{"formula": "Pu3Cr2N6", "sg": "I4/mmm, tetragonal", "xc": "r²SCAN", "magnetization M [Bohr magnetons per atom]": 0.0}
{"formula": "Au5Ag4Cu", "sg": "P4/mmm, tetragonal", "xc": "r²SCAN", "bare Drude plasma energy [eV]": 8.42, "smallest principal Drude plasma energy ħω_p [eV]": 7.61, "−ε_1/ε_2 at 633 nm": 4.2, "solar absorptance at zero transmittance [%]": 18, "T_lum (film thickness 10 nm) [%]": 57, "spectral width of the hyperbolic regime [eV]": 0.00}
{"formula": "Ti2CuGa", "sg": "P4/mmm", "xc": "r²SCAN", "closest Ti–Cu contact distance [Å]": 2.75, "closest Ti–Ga contact distance [Å]": 2.75}
{"formula": "NiCo2O4 (nickel cobaltite)", "sg": "Imma, orthorhombic", "xc": "r²SCAN+U", "bulk modulus K [GPa]": 212}
{"formula": "CdPt5Si", "sg": "P4/mmm, tetragonal", "xc": "HSE06", "calculated bandgap energy [eV]": 0.0}
{"formula": "BaFeRhP2", "sg": "I-4m2", "xc": "PBEsol", "remark": "without LO-TO splitting", "ω_max(Γ) [cm-1]": 405}
{"formula": "Ba2MgFe2B2P4O18", "sg": "P1", "xc": "r²SCAN+U shifted to the HSE06 gap", "refractive index at 21° from [001] at a wavelength of 589 nm": 1.65, "real part of the refractive index at 589 nm with the electric field 45° off the b axis": 1.65, "refractive index at 589 nm for light polarized at 32° to a": 1.69}
{"formula": "Ti2InSr3O9", "sg": "P-3m1, trigonal", "xc": "r²SCAN", "bare Drude plasma energy [eV]": 1.55, "smallest principal Drude plasma energy ħω_p [eV]": 1.39, "lowest volume plasmon energy E_p [eV]": 1.00, "width of the transparent window on the high-energy side of the plasmon [eV]": 2.76, "solar absorptance at zero transmittance [%]": 84, "T_lum (film thickness 10 nm) [%]": 97}
{"formula": "TaSi4C5", "sg": "P3m1, trigonal", "xc": "PET-OMat-S (machine-learned potential)", "formation energy per atom [eV/atom]": -0.1}
{"formula": "Mn6GePo4", "sg": "I4/mmm", "xc": "r²SCAN+rVV10", "calculated bandgap energy [eV]": 0.5}
{"formula": "PaNaOSe2", "sg": "Cmcm, orthorhombic", "xc": "r²SCAN", "V_zz at the Na nucleus [×10²¹ V/m²]": 1.82, "quadrupole asymmetry parameter for sodium": 0.28, "Na quadrupolar coupling constant C_Q (absolute value) [MHz]": 4.58, "Na NQR frequency ν_NQR (highest line) [MHz]": 2.32, "V_zz at the Pa nucleus [×10²¹ V/m²]": -63.1, "quadrupole asymmetry parameter for protactinium": 0.13}
{"formula": "Fr3IBr2", "sg": "P-3m1, trigonal", "xc": "r²SCAN+rVV10 shifted to the HSE06 gap", "ordinary refractive index at 589 nm": 1.71, "refractive index at 589 nm for light polarized along c": 1.72}
{"formula": "AlCoNbLi", "sg": "F-43m, cubic", "xc": "r²SCAN", "G [GPa]": 102, "tensile modulus [GPa]": 251, "Poisson's ratio σ": 0.23, "calculated density [g/cm^3]": 5.95, "bulk modulus B [GPa]": 155, "universal anisotropy index (5G_V/G_R + K_V/K_R − 6)": 0.12}
{"formula": "InMg5Sc4", "sg": "C2/m, monoclinic", "xc": "r²SCAN", "Sc 3d contribution to N(E_F) in states per eV per Sc atom": 1.24, "In 5s contribution to N(E_F) in states per eV per In atom": 0.009, "In 5p contribution to N(E_F) in states per eV per In atom": 0.24}
{"formula": "MoV", "sg": "Cmmm, orthorhombic", "xc": "r²SCAN", "spectral width of the hyperbolic regime [eV]": 0.00, "average imaginary part of the interband relative permittivity (800–2500 nm)": 39}
{"formula": "Bi2RuZr3Y3", "sg": "P-62m, hexagonal", "xc": "r²SCAN+rVV10", "bulk modulus K [GPa]": 80}